According to r2SCAN meta-GGA, HfScZn2 (Fm-3m) (on the lattice of HfTiZn2) has a computed E_gap of 0.00 eV. At the r²SCAN+U level, monoclinic F7MoNa3 (Cm) shows a main component V_zz of the EFG tensor at Mo of -8.15 ×10²¹ V/m², an EFG asymmetry parameter η at the Mo site of 0.68, a magnitude of the Mo quadrupole coupling constant of 4.34 MHz and a highest-frequency Mo NQR line of 1.21 MHz. At the r2SCAN meta-GGA level, BaAg3Zn (P63/mmc) shows an interband contribution to ε_2 at 3 eV of 4.5 and an interband contribution to ε_2 at 5 eV of 4.4. At the r2SCAN meta-GGA level, Eu2RhCuIn4 (Amm2) shows a formation energy per atom of -0.54 eV atom⁻¹. According to r²SCAN+rVV10 with HSE06 band edges, Cu(111) on top of rutile-type SiO2(100) has an n-type barrier height of 2.42 eV. In experiments on Cu on SiO2 (amorphous), the Schottky barrier for electrons is 3.97 eV (film, SiO2 electron affinity taken as 0.9 eV, C-V). At the r²SCAN+U level, trigonal BaMnNa2O8P2 (P-3m1) shows an E above hull of 2 meV per atom and a density of 3.97 g/cm^3. At the r2SCAN meta-GGA level, the (010) facet of orthorhombic GaLa6Mg5 (Cmmm) (top layer Mg, then Mg and 2 La) shows a vertical relaxation of surface magnesium (negative towards the centre of the slab) of 0.29 Å. According to r2SCAN meta-GGA, rhombohedral As8AuPt3 (R-3) has a reflectance (λ = 450 nm) of 53 %, a reflectance (λ = 550 nm) of 53 %, a reflectance (λ = 633 nm) of 52 % and a reflectance (λ = 650 nm) of 52 %. At the r2SCAN meta-GGA level, hexagonal CN (P-6m2) shows a V/N of 6.0 Å3/atom. At the r2SCAN meta-GGA level, orthorhombic AgNi2Sr2 (Immm) shows a Sr 4d projected DOS at the Fermi level (states/eV per Sr atom) of 0.28, a Ni 3d projected DOS at the Fermi level (states/eV per Ni atom) of 0.52 and an Ag 4d projected DOS at the Fermi level (states/eV per Ag atom) of 0.054. At the r2SCAN meta-GGA level, rhombohedral CuF6La (R-3m) shows a magnetic moment per atom of 0.00 Bohr magnetons per atom. According to r2SCAN meta-GGA, orthorhombic Al5La2Pt3 (Ibam) has a V/N of 19.6 Å3/atom. According to r2SCAN meta-GGA, rhombohedral CuO8Se2Tl (R-3) has a V/N of 14.7 Å3/atom. According to r²SCAN+rVV10 with HSE06 band edges, Al substituting for Sn in tetragonal Cu2HgSnTe4 (I-42m) has a charge-state transition level (0/-) referenced to the VBM of 0.03 eV and a charge-state transition level (0/-) under the CBM of 0.36 eV. According to r2SCAN meta-GGA, trigonal C2Ga2Nb3Ti (P3m1) has an intraband plasma frequency of 3.49 eV, a Fermi velocity v_F (rms) of 4.29 ×10⁵ m/s, a bulk resistivity × electron mean free path of 19.1 ×10⁻¹⁶ Ω m², a lowest free-carrier plasma energy of 2.25 eV, a maximum plasma energy ħω_p of 3.96 eV and a figure of merit ρλ along the optimal transport axis of 15.4 ×10⁻¹⁶ Ω m². According to HSE06 + SOC, electrons in triclinic Bi6O20P4Pb (P-1) has a thermopower at 900 K for a doping level of 1e+18 cm⁻³ of -710 μV K⁻¹, a thermopower at 900 K for a doping level of 1e+19 cm⁻³ of -512 μV K⁻¹, a thermopower at 900 K for a doping level of 1e+20 cm⁻³ of -314 μV K⁻¹ and a thermopower at 900 K for a doping level of 1e+21 cm⁻³ of -118 μV K⁻¹. According to r2SCAN meta-GGA, triclinic Cs4NNaPbS3 (P-1) has a density of 4.02 g/cm^3, an E_hull (compound itself excluded from the hull) of 51 meV per atom and an energy of cohesion of 3.02 eV atom⁻¹. According to r²SCAN with HSE06 band edges, B on the Al site in huntite-type Al3B4O12Y (at the chemical potential limit most favorable to the defect) (remark: further charges may be stable) has a formation energy at the VBM for charge state 0 of 2.68 eV, a formation energy at the VBM for charge state -1 of 8.99 eV and a formation energy at the VBM for charge state -2 of 15.56 eV. At the a learned potential level, melt-quenched amorphous Ge31Si14As14Se32.8S8.2 shows a density of 4.017 g/cm^3, an atomic number density of 36.956 atoms/nm³ and a ⟨r⟩ of 3.037. At the r2SCAN meta-GGA level, V6SnGe (Pm-3) shows a density of states at the Fermi energy including spin-orbit interaction of 1.30 per eV per atom. At the r2SCAN meta-GGA level, orthorhombic CuLaN4Zr2 (Cmcm) shows an electron density-of-states effective mass of 2.5 m_0, an effective density of states in the conduction band at 300 K of 9.7e+19 cm⁻³, a ΔE to next CB of 0.00 eV, a hole eff. mass of 0.84 m_0, a m_dh* of 1.1 m_0 and a N_V (300 K) of 3e+19 cm⁻³. At the r2SCAN meta-GGA level, Bi2PoO2 (I4/mmm) shows a magnetic moment per atom of 0.00 Bohr magnetons per atom. According to r2SCAN meta-GGA, orthorhombic Ge2In2Sr3 (Immm) has an interband contribution to ε_2 at 0.5 eV of 5.5, an interband contribution to ε_2 at 0.75 eV of 7.2, an interband contribution to ε_2 at 1 eV of 12, an interband contribution to ε_2 at 1.25 eV of 13, an interband contribution to ε_2 at 1.5 eV of 12 and an interband contribution to ε_2 at 2 eV of 14. According to PET-OMat-S (machine-learned potential), Ta2NbMo3C3 (P3m1) has an incompressibility of 243 GPa. At the r²SCAN + SOC level, C15H12AgN3O3S (P-1) shows a SOC-induced valence-band spin splitting of 0.00 meV, a valence-band spin-splitting constant of 0.00 eV Å, a spin-orbit-induced spin splitting in the conduction band of 0.00 meV and a k-linear conduction-band spin-splitting coefficient of 0.00 eV Å. At the r2SCAN meta-GGA level, La2NiSn4 (Amm2) shows a density of states at the Fermi energy including spin-orbit interaction of 0.43 per eV per atom. According to r²SCAN+rVV10, cubic GaAs(110) on cubic Rb2SnCl6(110) has a work of separation (WoS) of 0.36 J/m^2, a shortest nearest-neighbor distance across the interface of 2.25 Å and an interface dipole Δ of 0.03 eV. According to r2SCAN meta-GGA, SrCaMnS3 (Pnma) has a magnitude of the Ca quadrupole coupling constant of 0.812 MHz, a highest-frequency Ca NQR line of 0.162 MHz, a main component V_zz of the EFG tensor at Mn of -0.54 ×10²¹ V/m², an EFG asymmetry parameter η at the Mn site of 0.86, a magnitude of the Mn quadrupole coupling constant of 4.34 MHz and a highest-frequency Mn NQR line of 1.17 MHz. At the r²SCAN+U level, tetragonal GeMnO6Rh (P42nm) shows a n(Mn 3d) per atom summed over filled states of 4.8, a barycentre of the filled part of the Mn 3d band referenced to the valence band edge E_v of -5.00 eV, a n(Rh 4d) per atom summed over filled states of 6.9, a barycentre of the filled part of the Rh 4d band referenced to the valence band edge E_v of -3.61 eV, a n(Ge 4s) per atom summed over filled states of 0.6 and a barycentre of the filled part of the Ge 4s band referenced to the valence band edge E_v of -8.87 eV. According to r2SCAN meta-GGA, tetragonal Ga6Sr (P4/mmm) has a N(E_F) of 0.30 per eV per atom. According to r²SCAN+rVV10, RbErZnTe3 (Cmcm) (at 300 K) has an ω at 50% κ_ph accumulation (100 nm grains) of 37 cm^-1 and an ω at 90% κ_ph accumulation (100 nm grains) of 88 cm^-1. At the r²SCAN+U level, orthorhombic ClMn2O4P (Pna21) shows a square root of the a-axis mean-square displacement of Mn at 298 K of 0.095 Å, a Mn rms displacement from equilibrium along b, ⟨u_b²⟩^(1/2), at 298 K of 0.101 Å, a u_rms of Mn along c at 298 K of 0.101 Å, a square root of the a-axis mean-square displacement of P at 298 K of 0.084 Å, a P rms displacement from equilibrium along b, ⟨u_b²⟩^(1/2), at 298 K of 0.084 Å and a u_rms of P along c at 298 K of 0.075 Å.